Calculated properties

Q: What does DFT-PBEsol give for rhombohedral Pb4SnGe5 (space group R3m, No. 160)?
A: The theoretical band gap is 0.00 eV.

Q: What does r2SCAN+rVV10 give for orthorhombic Cs2Se (space group Pnma, No. 62)?
A: The bulk modulus is 14 GPa.

Task: estimate the DFT-r2SCAN result for TmOsB2 (space group Pnma).
Answer: elastic constant (C44) 182 GPa, elastic constant (C55) 161 GPa and elastic constant (C66) 106 GPa

Q: What does r2SCAN, Reuss's bound at 300 K give for Na7Sr8Mg9 (space group P-3m1)?
A: The Reuss bulk modulus at 300 K by r2SCAN is 15.7 GPa.

Task: estimate the r2SCAN+rVV10 shifted to the HSE06 gap result for tetragonal KICl4 (space group I4/mcm, No. 140).
Answer: onset of direct absorption at 1 per μm 3.53 eV, theoretical onset above band gap 0.10 eV, onset of direct absorption at 10 per μm 3.96 eV, direct absorption at 589 nm 0.00 per μm and efficiency of an ideal solar cell 0.5 μm thick by direct absorption 1.0 %

Q: What does DFT-r2SCAN give for cubic GdAgRb2F6 (space group Fm-3m, No. 225)?
A: The magnetisation is 0.42 T.

Task: estimate the DFT-r2SCAN result for orthorhombic AuNi2La6 (space group Immm, No. 71).
Answer: states at the Fermi level per eV per atom of its element (La 5d) 0.87, states at the Fermi level per eV per atom of its element (La 4f) 0.091, states at the Fermi level per eV per atom of its element (Ni 3d) 0.25 and states at the Fermi level per eV per atom of its element (Au 5d) 0.069

Q: What does DFT-r2SCAN give for tetragonal ZnYSbO (space group P4/nmm, No. 129) (at 600 K)?
A: The median speed (heat carriers along the best direction) is 1.9 km/s and the median lifetime (heat carriers along the best direction) is 0.92 ps.

Q: What does DFT-r2SCAN give for tetragonal Pd8Np (space group I4/mmm, No. 139)?
A: The volume is 16.0 Å³/atom.

Q: What does DFT-PBEsol give for monoclinic Ru32Mg31SbP32 (space group Cm, No. 8)?
A: The formation energy is -0.65 eV/atom.

Q: What does HSE06 + spin-orbit coupling give for p-type conduction in tetragonal CuZrSiP (space group P4/nmm, No. 129)?
A: The Seebeck coefficient at 900 K (doping 1e+18 per cm³) is -15 μV/K, the Seebeck coefficient at 900 K (doping 1e+19 per cm³) is -15 μV/K and the Seebeck coefficient at 900 K (doping 1e+20 per cm³) is -15 μV/K.

Task: estimate the DFT (LDA) result for hexagonal Li6SbAs (space group P-6m2, No. 187) (1 + 1 superlattice) (remark: doubtful: it includes the strain energy of another functional's geometry).
Answer: formation energy -0.71 eV/atom

Q: What does DFT-PBEsol give for trigonal Co2Ir (space group P-3m1, No. 164)?
A: The formation energy is 0.07 eV/atom.

Task: estimate the r2SCAN + spin-orbit coupling result for p-type conduction in monoclinic TlKO (space group C2/m, No. 12).
Answer: Seebeck coefficient at 900 K (doping 1e+18 per cm³) 763 μV/K, Seebeck coefficient at 900 K (doping 1e+19 per cm³) 568 μV/K, Seebeck coefficient at 900 K (doping 1e+20 per cm³) 370 μV/K and Seebeck coefficient at 900 K (doping 1e+21 per cm³) 178 μV/K

Q: What does DFT (LDA) give for rhombohedral Zr2SrBaO6 (space group R3m, No. 160) (at 10 GPa) (remark: doubtful: the cell's symmetry or starting geometry may have kept it from a lower structure)?
A: The theoretical band gap is 3.22 eV.

Task: estimate the PBEsol+SOC result for the (11-20) rhombohedral ZnCo2Y surface (space group R3m, No. 160) (4.0 Å film).
Answer: surface energy 1.71 J/m2

Q: What does DFT-HSE06 give for monoclinic PdIBr (space group P2_1/c, No. 14)?
A: The theoretical band gap is 1.61 eV.

Task: estimate the PET-OMat-S (machine-learned potential) result for trigonal Pb2SrTe3 (space group P-3m1, No. 164) (on the lattice of SrSn2Te3).
Answer: elastic constant C44 36.31 GPa, Poisson's ratio (Hill average) 0.287, longitudinal speed of sound in a polycrystal 3.157 km/s, transverse speed of sound in a polycrystal 1.725 km/s and elastic Debye temperature 175.3 K

Task: estimate the DFT-r2SCAN result for hexagonal AlTa2B6 (space group P6/mmm, No. 191).
Answer: mean interband ε2 from 800 to 2500 nm 31

Q: What does BEEF-vdW give for SnTiTe4 (space group P2/m) (at 1.5 GPa)?
A: The density of states within about 0.2 eV of the Fermi level is 0.547 states/eV per atom.

Task: estimate the DFT-r2SCAN result for tetragonal InRh5Sc2B2 (space group P4/mbm, No. 127).
Answer: volume 13.8 Å³/atom

Task: estimate the DFT-r2SCAN result for cubic Co5Fe3 (space group Im-3m, No. 229).
Answer: reflectance (450 nm) 51 %, reflectance (550 nm) 51 %, reflectance (633 nm) 51 % and reflectance (650 nm) 51 %

Q: What does r2SCAN+rVV10 with HSE06 band edges give for an O_As center in orthorhombic In2Ca3As4 (space group Pnnm, No. 58) (site 4g at 0.26 0.57 0, in the growth that favours it most)?
A: The formation energy with Fermi level in mid gap is 2.22 eV.

Q: What does DFT-r2SCAN give for triclinic Ta8Sr24O43 (space group P1, No. 1)?
A: The electrons per atom (filled shells, Ta 5d) is 2.4, the band centre from the valence band top (filled shells, Ta 5d) is -6.34 eV, the electrons per atom (filled shells, O 2p) is 5.1 and the band centre from the valence band top (filled shells, O 2p) is -4.95 eV.

Q: What does DFT-r2SCAN give for alpha-ZnP2O6 (space group C2/c)?
A: The mean phonon frequency (Zn) is 173 cm-1, the mean phonon frequency (P) is 640 cm-1 and the mean phonon frequency (O) is 538 cm-1.

Q: What does r2SCAN+rVV10 with HSE06 band edges give for a V_Te center in orthorhombic ZnCd2Te2Se (space group Cmc2_1, No. 36) (in the growth that favours it most)?
A: The formation energy with Fermi level at valence band top (charge +2) is 0.19 eV, the formation energy with Fermi level at valence band top (charge 0) is 1.55 eV, the formation energy with Fermi level at valence band top (charge -1) is 3.54 eV and the formation energy with Fermi level at valence band top (charge -2) is 5.11 eV.

Task: estimate the DD-RSH-CAM result for a Ru_i center in cubic Sc2O3 (remark: further charges may be stable).
Answer: transition level above valence band (+4/+3) 1.07 eV, transition level below conduction band (+4/+3) 6.21 eV, transition level above valence band (+3/+2) 2.19 eV, transition level below conduction band (+3/+2) 5.10 eV, transition level above valence band (+2/+1) 4.84 eV and transition level below conduction band (+2/+1) 2.45 eV

Task: estimate the r2SCAN+rVV10 result for rhombohedral Ag8TeBr6 (space group R-3, No. 148).
Answer: formation energy -0.33 eV/atom

Task: estimate the DFT-PBEsol result for hexagonal Zn3Pd2Y (space group P6/mmm, No. 191).
Answer: density of states within about 0.2 eV of the Fermi level 0.548 states/eV per atom, shear modulus (Hill average) 48.05 GPa, Young's modulus (Hill average) 127.3 GPa, elastic constant C11 174.6 GPa, elastic constant C12 80.18 GPa and elastic constant C13 94.14 GPa

Q: What does DFT-r2SCAN give for rhombohedral BiGd6O12 (space group R-3, No. 148)?
A: The site moments (Gd) is 6.82 μB.

Q: What does r2SCAN+rVV10 shifted to the HSE06 gap give for tetragonal In2MgTe4 (space group I-4, No. 82)?
A: The refractive index at long wavelengths is 2.76, the electronic permittivity is 7.64, the refractive index at 589 nm is 3.30, the birefringence at long wavelengths is 0.021, the birefringence at 589 nm is 0.028 and the onset of direct absorption at 1 per μm is 2.06 eV.

Task: estimate the DFT-r2SCAN result for trigonal MgBaO2 (space group P3_121, No. 152) (remark: signs depend on the cell's orientation).
Answer: piezoelectric strain coefficient (d11) 8.0 pC/N and piezoelectric strain coefficient (d14) 5.6 pC/N